r2SCAN gives a configurationally random alloy of Ni0.492Pd0.508 in Fm-3m, cubic an average Ni–Ni nearest-neighbor distance of 2.60 angstrom, an average nearest-neighbor distance d(Ni–Pd) of 2.64 angstrom and an average Pd–Pd nearest-neighbor distance of 2.70 angstrom.
r2SCAN+rVV10 predicts that a configurationally random alloy of Cu2Ge0.733Sn0.267Te3 in Imm2, orthorhombic has an average nearest-neighbor distance d(Ge–Te) of 2.66 angstrom and an average nearest-neighbor distance d(Sn–Te) of 2.80 angstrom.